Within r2SCAN+rVV10, cubic scandium nitride is found to have a computed smallest direct gap of 1.27 eV. When it is measured, the smallest direct gap is 2.1 eV (rock-salt).
Within HSE06, monoclinic Cs₂PtI₄Cl₂ (space group C2/m) is found to have a computed smallest direct gap of 1.59 eV.
Within HSE06, monoclinic CaAlGeN₃ (space group Cc) is found to have a computed smallest direct gap of 4.63 eV.
Within HSE06, triclinic MgCo₄(P₂O₇)₄ (space group P1) is found to have a computed smallest direct gap of 0.97 eV.